## K3Tl2AgCl6 (C2/m)
r2SCAN+rVV10 shifted to the HSE06 gap results
589 nm index of refraction with vibration direction nearly normal to (001): 1.82
index of refraction for b-polarized light (589 nm): 1.84
refractive index at 589 nm in a direction 3° from the a axis: 1.84

## CsUBS<sub>4</sub> (No. 11)
r2SCAN shifted to the HSE06 gap results
589 nm index of refraction with vibration direction nearly normal to (001): 2.29
index of refraction for b-polarized light (589 nm): 2.61
refractive index at 589 nm in a direction 5° from the a axis: 2.63

## NaLiIn<sub>2</sub>Te<sub>4</sub> (No. 82)
r2SCAN+rVV10 shifted to the HSE06 gap results
ordinary refractive index at 589 nm: 2.80
c-axis refractive index at 589 nm: 2.86

## NH<sub>4</sub>Li(H<sub>2</sub>PO<sub>4</sub>)<sub>2</sub> (No. 14)
r2SCAN+rVV10 shifted to the HSE06 gap results
c-axis refractive index at 589 nm: 1.52
index of refraction for b-polarized light (589 nm): 1.53
n(589 nm) for E ⊥ bc: 1.55